AgSbO(SeO₃)₂ in Cmcm, no. 63 / r²SCAN+rVV10 / average net Bader charge per Ag atom 0.75 e / average net Bader charge per Sb atom 3.16 e / average net Bader charge per Se atom 2.15 e / average net Bader charge per O atom -1.17 e
BaIr in P6₃/mmc, no. 194 / r²SCAN+rVV10 / average net Bader charge per Ba atom 0.95 e / average net Bader charge per Ir atom -0.91 e
K₂HfSeS₂ in Cmcm, no. 63 / r²SCAN+rVV10 / average net Bader charge per K atom 0.83 e / average net Bader charge per Hf atom 2.11 e / average net Bader charge per Se atom -1.21 e / average net Bader charge per S atom -1.28 e
Sr2InGaO5 in Cmc21 / r2SCAN / average net Bader charge per Sr atom 1.59 e / average net Bader charge per In atom 1.88 e / average net Bader charge per Ga atom 1.87 e / average net Bader charge per O atom -1.38 e
ScZrCoCu in F4̄3m, no. 216 / r2SCAN / average net Bader charge per Sc atom 1.48 e / average net Bader charge per Zr atom 1.29 e / average net Bader charge per Co atom -1.47 e / average net Bader charge per Cu atom -1.30 e
CaAs₂O₆ in C2/c, no. 15 / r2SCAN / average net Bader charge per Ca atom 1.70 e / average net Bader charge per As atom 2.83 e / average net Bader charge per O atom -1.23 e
Mg2Rh in P-62m / r2SCAN / average net Bader charge per Mg atom 1.50 e / average net Bader charge per Rh atom -3.00 e
Na₃PuSb₂Te₆ in C2/m, no. 12 / r²SCAN+rVV10 / average net Bader charge per Na atom 0.85 e / average net Bader charge per Pu atom 1.60 e / average net Bader charge per Sb atom 0.74 e / average net Bader charge per Te atom -0.94 e
Ba₄Pd₃In in Pmm2, no. 25 / r2SCAN / average net Bader charge per Ba atom 1.13 e / average net Bader charge per Pd atom -1.24 e / average net Bader charge per In atom -0.80 e
Rb3Pu3SnTe8 in R-3m / r²SCAN+rVV10 / average net Bader charge per Rb atom 0.79 e / average net Bader charge per Pu atom 1.62 e / average net Bader charge per Sn atom 0.88 e / average net Bader charge per Te atom -1.01 e
CrFe₆Al₅ in Cmmm, no. 65 / r2SCAN / average net Bader charge per Cr atom 0.43 e / average net Bader charge per Fe atom -1.28 e / average net Bader charge per Al atom 1.45 e
Hf₄TiRh₃ in Pmmm, no. 47 / r2SCAN / average net Bader charge per Hf atom 1.22 e / average net Bader charge per Ti atom 0.54 e / average net Bader charge per Rh atom -1.80 e
Cr2IrN in R3m / r2SCAN / average net Bader charge per Cr atom 1.17 e / average net Bader charge per Ir atom -0.81 e / average net Bader charge per N atom -1.53 e
Bi₃AsTe₂ in C2/c, no. 15 / r²SCAN+rVV10 / average net Bader charge per Bi atom 0.54 e / average net Bader charge per As atom -0.59 e / average net Bader charge per Te atom -0.51 e
V₂Ru₂SbAs in Pm, no. 6 / r2SCAN / average net Bader charge per V atom 1.15 e / average net Bader charge per Ru atom -0.91 e / average net Bader charge per Sb atom -0.04 e / average net Bader charge per As atom -0.44 e
Ca₂Cu₅Ga₅ in Pmmm, no. 47 / r2SCAN / average net Bader charge per Ca atom 1.37 e / average net Bader charge per Cu atom -0.38 e / average net Bader charge per Ga atom -0.17 e